Calculated properties

[DFT (r2SCAN)] trimolybdenum phosphide (Mo₃P) (I4̄2m): unit cell volume = 462.4 Å³, number of formula units Z = 8
[DFT (r2SCAN)] BeHg₂S₃ (Cmc2₁): unit cell volume (Z = 4) = 512.8 Å³